Calculated properties

Q: What does r²SCAN give for Ni8Pt2Ge in C2/m?
A: The unit cell volume is 257.2 Å³, the number of formula units Z is 2 and the volume per atom is 11.69 Å³.

Task: estimate the PET-OMat-S (machine-learned potential) result for antifluorite Ir2P.
Answer: unit cell volume (12 atoms) 174.7 Å³ and volume per atom 14.56 Å³

Task: estimate the PBEsol result for Pb2Si5Sn in No. 8.
Answer: unit cell volume 416.7 Å³, number of formula units Z 2 and volume per atom 26.04 Å³

Task: estimate the PBEsol result for PdNiSn in P21/m.
Answer: unit cell volume (6 atoms) 91.63 Å³ and volume per atom 15.27 Å³

Task: estimate the PBEsol result for GeO8Si3 in No. 5.
Answer: unit cell volume 354.7 Å³, number of formula units Z 2 and volume per atom 14.78 Å³

Q: What does PBEsol give for O9Re2Sr2 in No. 129?
A: The unit cell volume is 388.2 Å³ and the number of atoms in the cell is 26.

Task: estimate the GAM result for Ga3AlAs3Sb in R3m.
Answer: unit cell volume (hexagonal axes, 24 atoms) 630.3 Å³

Task: estimate the r2SCAN+U result for BiFeMgO5 in No. 14.
Answer: unit cell volume (Z = 4) 428.2 Å³

Task: estimate the r²SCAN result for Ti2NiSi2 in C2/m.
Answer: unit cell volume 276.4 Å³ and number of atoms in the cell 20

Q: What does r²SCAN give for AlRhIrO6 in P-31c?
A: The unit cell volume is 176.9 Å³, the number of atoms in the cell is 18 and the volume per atom is 9.830 Å³.

Task: estimate the r²SCAN result for ordered RhSn0.75Ge0.25 in No. 6.
Answer: unit cell volume 143.5 Å³, number of atoms in the cell 8 and volume per atom 17.94 Å³

Q: What does PBE give for O4VW in No. 65?
A: The unit cell volume (12 atoms) is 130.3 Å³ and the volume per atom is 10.86 Å³.

Task: estimate the r2SCAN+rVV10 result for NaNb2RbSe4 in No. 194.
Answer: unit cell volume 349.6 Å³ and number of formula units Z 2

Task: estimate the r²SCAN result for B4Co4MgSc in No. 123.
Answer: unit cell volume (Z = 1) 98.70 Å³ and volume per atom 9.870 Å³

Q: What does r²SCAN give for PdPtZnZr in No. 216?
A: The unit cell volume is 262.2 Å³, the number of atoms in the cell is 16 and the volume per atom is 16.39 Å³.

Task: estimate the PBEsol result for BMnO3 in No. 167.
Answer: unit cell volume (hexagonal axes) 265.7 Å³ and number of atoms in the cell 30